{"compound": "αII-VO(PO4)", "system": "H_i center, at the defect's most favorable μ limit", "method": "r2SCAN+rVV10 with HSE06 band edges", "remark": "further charges may be stable", "formation energy for E_F in the middle of the band gap [eV]": -0.32}
{"compound": "YSn", "space_group": "Cmcm, orthorhombic", "method": "r²SCAN", "cell volume per atom [Å^3/atom]": 28}
{"compound": "ZnSc4N3", "space_group": "P63/mmc, hexagonal", "method": "r2SCAN with HSE06's edges", "n-type Schottky barrier height on GaN(10−10) (r2SCAN with HSE06 band edges) [eV]": 0.73, "p-type Schottky barrier height on GaN(10−10) (r2SCAN with HSE06 band edges) [eV]": 2.47}
{"compound": "Ba3PdAl10O20", "space_group": "C2/m, monoclinic", "method": "r²SCAN", "cell volume per atom [Å^3/atom]": 12}
{"compound": "Cs2CeMg3Cl12", "space_group": "R-3m, rhombohedral", "method": "r2SCAN+rVV10", "E_hull [meV/atom]": 101, "cohesive energy [eV/atom]": 3.74, "D_calc [g cm⁻³]": 2.64}
{"compound": "Pm(SO4)F", "space_group": "Pnma, orthorhombic", "method": "r2SCAN shifted to the HSE06 gap", "remark": "4f levels left out", "photon energy at which the direct absorption coefficient reaches 1 μm⁻¹ [eV]": 7.88, "calculated energy difference ΔE (absorption onset minus band gap) [eV]": 0.05, "photon energy at which the direct absorption coefficient reaches 10 μm⁻¹ [eV]": 8.12, "α_dir(589 nm) [per μm]": 0.00, "ideal solar cell efficiency for a 0.5 μm thick absorber with direct absorption only [%]": 0.0}
{"compound": "RbZn2MnCl8", "space_group": "P-1, triclinic", "method": "r2SCAN + spin-orbit coupling", "magnetocrystalline anisotropy constant [MJ/m³]": 0.19, "magnetocrystalline anisotropy energy [meV per magnetic atom]": 0.35, "spin contribution to the magnetization [T]": 0.16}
{"compound": "Ca2RhCuGa", "space_group": "Imm2", "method": "PET-OMat-S (machine-learned potential)", "cell volume per atom [Å^3/atom]": 21}
{"compound": "K2Sr6Cd7Ge39", "space_group": "R3", "system": "(01-12) surface", "method": "r2SCAN+rVV10", "remark": "perhaps lowered by a distortion", "surface energy σ [J/m^2]": 0.8}
{"compound": "TlCu2PdCl8", "space_group": "P-1", "method": "HSE", "calculated minimum direct band gap [eV]": 0.90, "calculated SOC-corrected band gap [eV]": 0.88}
{"compound": "P63/mmc La(0001) on I4/mmm Bi2O2Se(101)", "method": "r2SCAN+rVV10", "smallest cross-interface atomic separation [Å]": 2.35}
{"compound": "CsKS", "space_group": "P4/nmm, tetragonal", "method": "PBE0", "calculated E_gap [eV]": 4.2}
{"compound": "TaCo3S4", "space_group": "P-43m, cubic", "method": "GGA-PBEsol", "remark": "not the ground state; doubtful: the run may have ended in a false, metastable or unconverged electronic or spin state", "compression modulus [GPa]": 35}
{"compound": "TiTcPtGa", "space_group": "F-43m", "method": "r²SCAN", "cell volume per atom [Å^3/atom]": 14}
{"compound": "(110) CoNiAs surface", "space_group": "F-43m, cubic", "system": "7.6 Å thick layer", "method": "r²SCAN", "workfunction [eV]": 4.8}
{"compound": "CaB2SiO6", "space_group": "R-3, rhombohedral", "system": "+2% (11-20) biaxial strain", "method": "GGA-PBEsol", "total energy per atom referenced to zero strain [meV/atom]": 6.648, "mean in-plane stress (negative in compression) [GPa]": 5.479}